Crystal	Symmetry	Case	Theory	Result	expt.
SrCa2N2	P-3m1	(11-20) surface, 9.8 Å film	hybrid DFT (HSE06)	surface electron affinity 1.85 eV	-
SnS	P4/nmm	(001) surface, 23.0 Å film	hybrid DFT (HSE06)	surface electron affinity 3.37 eV	SnS (Pnma): surface electron affinity 3.65 eV (single crystal, 300 K, XPS and IPES)
monoclinic FeCaF5	P21/c	(10-4) slab, terminated by 2 F, with CaFeF beneath, from the bulk band edges	r2SCAN+U	surface electron affinity 4.53 eV	-
tetragonal SnCdNaKS4	I-4	(100) slab, film thickness 10.5 Å	DFT (r2SCAN)	surface electron affinity 3.94 eV	-
Zn2Mo3O8	P63mc	(10-10) surface, ending in half a plane of O over O, from the bulk band edges	r2SCAN+U	surface electron affinity 3.62 eV	Zn2Mo3O8 (P63mc): surface electron affinity 4.4 eV (polycrystalline film, from UPS valence band edge and optical gap)
cadmium(II) iodide (CdI2)	-	Zn-on-Cd substitution (Zn_{Cd}) in a sheet, substitution level 1/16	DFT (r2SCAN)	electron affinity 3.79 eV	-
monoclinic TiGeTe6	C2/m	freestanding sheet, 2-layer stack	r2SCAN+D3(BJ)	surface electron affinity 4.38 eV	-
CsCN5	P21/c	(011) surface, ending in N over CsN, from the bulk band edges	hybrid DFT (HSE06)	surface electron affinity 3.15 eV	-
rhombohedral Sr3InB3O9	R-3	(31-42) slab, terminated by SrO (out of Sr3B3O5), with O, O, Sr2B3O4 (out of Sr3B3O5) and 2 O beneath, from the bulk band edges	DFT (r2SCAN)	surface electron affinity 1.44 eV	-
RhAsS	Pca21	(010) surface, 5.8 Å film	HISS	surface electron affinity 4.45 eV	-
rhombohedral gadolinium aluminate (GdAlO3)	R-3c	(10-14) slab, O-terminated, with GdAlO beneath, from the bulk band edges	hybrid DFT (HSE06)	surface electron affinity 1.30 eV	-
cinnabar-type HgSe	P3221	(11-20) surface, ending in Se over 2 Hg, from the bulk band edges	hybrid DFT (HSE06)	surface electron affinity 4.69 eV	-